Simulation summary

MoSi2-type FeAl2 (space group I4/mmm)
functional: DFT-PBEsol
S_298.15: 60.36 J/(mol K)

Ag$_3$Ga (space group P-6m2)
functional: PET-OMAD-S (machine-learned potential)
S_298.15: 175.84 J/(mol K)

WC-type MoN (space group P-6m2)
functional: DFT-r2SCAN
S_298.15: 38.66 J/(mol K)

AgCaP (space group P6$_3$/mmc)
functional: DFT-r2SCAN
S_298.15: 106.11 J/(mol K)

ZrO2 (space group P42/nmc)
functional: PET-OMAD-S (machine-learned potential)
S_298.15: 55.53 J/(mol K)
experiment: ZrO2 (phase not stated): standard entropy = 50.4 J/(mol K) (298 K)

CdGaSSb (space group R3m)
functional: DFT-PBEsol
S_298.15: 148.92 J/(mol K)

wurtzite aluminum arsenide (AlAs) (space group P6$_3$mc)
functional: DFT-PBEsol
S_298.15: 55.86 J/(mol K)
experiment: AlAs (cubic, F-43m): standard entropy = 60.2 J/(mol K) (298 K)

BCHfZr (space group P4/mmm)
functional: DFT-r2SCAN
S_298.15: 78.92 J/(mol K)